Al2Ca3Si2 [Immm] was studied in r²SCAN, where its cell volume V (14 atoms) equals 342.7 Å³. AlAgCs2As2 [P42/m] was studied in r2SCAN+rVV10, where its cell volume V equals 385.4 Å³ and its number of atoms in the cell equals 12. Within AM05, Cu2Hf2GeSiAs2 [P-4m2] is found to have a cell volume V of 125.2 Å³, a number of formula units Z of 1 and a volume per atom of 15.65 Å³. Within OFR2, Rb5CuO2Te [P4/mmm] is found to have a cell volume V of 286.6 Å³, a number of atoms in the cell of 9 and a volume per atom of 31.84 Å³. MoFeO3 [R-3] was studied in r2SCANh, where its cell volume V (hexagonal axes, 30 atoms) equals 321.6 Å³. Within r²SCAN, LiNaSe2 [P-6m2] is found to have a cell volume V of 92.61 Å³ and a number of atoms in the cell of 4. NbZr2ScO8 [I-4] was studied in SevenNet-0+D3(BJ) (machine-learned potential), where its cell volume V equals 269.7 Å³, its number of formula units Z equals 2 and its volume per atom equals 11.24 Å³. Within vdW-DF-cx, CsSCN [Pnma] is found to have a cell volume V (Z = 4) of 411.7 Å³.